First-principles data

BaPdPuS3 (P21/m) by DFT (r2SCAN) → theoretical density 6.85 g/cm3
IrZn₂ (Cmcm) by DFT (r2SCAN) → bare plasma frequency ω_pl 5.22 eV, Fermi-surface rms average of v_F 8.34 ×10⁵ m/s, λ × ρ_0 15.5 ×10⁻¹⁶ Ω m², minimum plasma frequency 4.09 eV, maximum plasma frequency 6.90 eV, resistivity–mean free path product along the best axis 9.36 ×10⁻¹⁶ Ω m²
BaCa₂Cu (P4/mmm) by DFT (r2SCAN) → Ba 5p electron count per atom (filled states) 6.0, centre of gravity of the occupied Ba 5p states with respect to the Fermi energy -14.52 eV, Cu 3d electron count per atom (filled states) 9.9, centre of gravity of the occupied Cu 3d states with respect to the Fermi energy -2.75 eV
amorphous TiO₂, P substitutional on Ti, avg. over sites by hybrid DFT (HSE06) (remark: this method failed its lab check; a learned potential made the glass; the carrier often lies away from the defect) → donor level (+/0) above E_v 3.44 eV, donor level (+/0) below E_c 0.80 eV
Ba₃PuRe₂N₈ (P3̄m1) by DFT (r2SCAN) → average QTAIM charge of Ba 1.52 e, average QTAIM charge of Pu 2.20 e, average QTAIM charge of Re 2.22 e, average QTAIM charge of N -1.40 e
Mn₃CuPo₄ (I4̄2m) by r2SCAN with spin-orbit coupling, self-consistent → MAE per unit volume K in r2SCAN with self-consistent spin-orbit coupling -0.24 MJ/m³, magnetocrystalline anisotropy energy per magnetic site in r2SCAN with self-consistent spin-orbit coupling -0.132 meV
Sr₂Mg₄Au₃Zn (P4̄m2) by DFT (r2SCAN) → ε_2 at 0.5 eV excluding the intraband (Drude) term 89, ε_2 at 0.75 eV excluding the intraband (Drude) term 63, ε_2 at 1 eV excluding the intraband (Drude) term 42, ε_2 at 1.25 eV excluding the intraband (Drude) term 27, ε_2 at 1.5 eV excluding the intraband (Drude) term 16, ε_2 at 2 eV excluding the intraband (Drude) term 11
SrCoIrP₂ (I4̄m2) by DFT (r2SCAN) → resistivity–mean free path product along the worst axis 15.4 ×10⁻¹⁶ Ω m²